First-principles data

When TiTaB₄ (space group #191) is calculated with r2SCAN, the mean interband ε2 from 800 to 2500 nm is 24.